Calculated properties

ZnIn2TeS3 (space group P1) | r2SCAN+rVV10 (remark: without LO-TO splitting) | highest optical phonon frequency at Γ 316 cm⁻¹
In₅As₃S₃ (space group Pmm2, orthorhombic) | r2SCAN+rVV10 | energy separation between the two highest valence bands 0.18 eV
La₁.₅Dy₀.₅O₃ (space group Ia3̄, cubic), chemically disordered alloy | r²SCAN | volume 17.5 A^3/atom
Tl₂CaMnCl₆ (space group R3̄, rhombohedral) | r2SCAN+U+rVV10 | volume 26.8 A^3/atom